| crystal | symmetry | functional | result |
|---|---|---|---|
| Fe3Ga3HfIr3Ti2 | Imm2, #44 | MACE-MPA-0 (machine-learned potential) | unit-cell volume (24 atoms) 337.3 Å³; volume per atom 14.05 Å³ |
| Cr3Ir | Pm-3n | RPBE | unit-cell volume (8 atoms) 104.7 Å³; volume per atom 13.09 Å³ |
| antiperovskite Ca3PbO | Pm-3m | PET-OMAD-S (machine-learned potential) | unit-cell volume (Z = 1) 110.4 Å³; volume per atom 22.08 Å³ |
| HSe | P41212 | r²SCAN+D3(BJ) | unit-cell volume 291.6 Å³; number of atoms in the cell 16 |
| O3Te | Im-3, #204 | r²SCAN+rVV10 | unit-cell volume (Z = 8) 383.4 Å³; volume per atom 11.98 Å³ |
| Ag7RbS4 | P4/n, #85 | DFT-r2SCAN | unit-cell volume 1030 Å³; number of formula units Z 4 |
| tetragonal As2BaFe2 | I4/mmm, #139 | DFT-PBE | unit-cell volume (Z = 2) 201.8 Å³ |
| Ga2SeTe | R3m, #160 | r²SCAN+rVV10 | unit-cell volume (hexagonal axes) 330.3 Å³; number of atoms in the cell 12 |
| MoS3 | P-421m, #113 | DFT-PBEsol | unit-cell volume 394.9 Å³; number of formula units Z 4 |
| L12 CuNi3 | - | DFT-PBE | unit-cell volume (Z = 1) 44.46 Å³; volume per atom 11.12 Å³ |
| Pd3SSe4Sn | P3m1, #156 | r²SCAN+rVV10 | unit-cell volume (Z = 1) 177.8 Å³ |
| O6Pb2SbTm | R-3, #148 | DFT-r2SCAN | unit-cell volume (hexagonal axes) 422.1 Å³; number of formula units Z 3 |
| Cs3K2AuSb2 | R-3m | PET-OMat-S (machine-learned potential) | unit-cell volume (hexagonal axes, Z = 3) 1025 Å³; volume per atom 42.73 Å³ |
| SiTa | I-4m2, #119 | SevenNet-l3i5 (machine-learned potential) | unit-cell volume 67.71 Å³; number of formula units Z 2 |
| N5Ta4 | I4/m, #87 | DFT-r2SCAN | unit-cell volume 200.9 Å³; number of atoms in the cell 18 |
| CeGa2Pd3 | P6/mmm, #191 | DFT-PBE | unit-cell volume 110.6 Å³; number of atoms in the cell 6 |
| Ni2Pd9Bi | P4/mmm | DFT-r2SCAN | unit-cell volume (Z = 1) 182.0 Å³; volume per atom 15.17 Å³ |
| AlLiO2 | P41212, #92 | DFT-r2SCAN | unit-cell volume (Z = 4) 166.2 Å³; volume per atom 10.39 Å³ |
| CdMgSe2 | P-4m2, #115 | DFT-PBEsol | unit-cell volume 108.6 Å³; number of atoms in the cell 4 |
| Ge4HfNi2Ti | P4mm, #99 | DFT-PBEsol | unit-cell volume 118.7 Å³; number of atoms in the cell 8 |
| CsNiO8Sn3 | Cm, #8 | PBE+U | unit-cell volume (Z = 2) 365.3 Å³; volume per atom 14.05 Å³ |
| AgInSe3Zr | P21/m, #11 | r²SCAN0 | unit-cell volume (12 atoms) 308.9 Å³ |
| TiTaO4 | P21/c | r²SCAN+U | unit-cell volume (Z = 2) 137.2 Å³ |
| MoSe9Te2 | Cmmm, #65 | DFT-PBE | unit-cell volume (Z = 2) 917.5 Å³ |